First-principles data

Q: What does r2SCAN+rVV10 give for Br5 O1 Ti1 Tl3 (space group P1)?
A: The conventional cell volume is 289.5 Å³ and the number of atoms in the cell is 10.

Task: estimate the DFT-r2SCAN result for Li2 O3 Si1 (space group Cc).
Answer: conventional cell volume (Z = 4) 234.2 Å³

Q: What does DFT-PBEsol give for Cr1 Ir2 Te4 (space group C2/m)?
A: The conventional cell volume (Z = 2) is 311.7 Å³.

Q: What does PET-OMat-S (machine-learned potential) give for hexagonal close-packed Tc?
A: The conventional cell volume is 28.79 Å³ and the number of atoms in the cell is 2.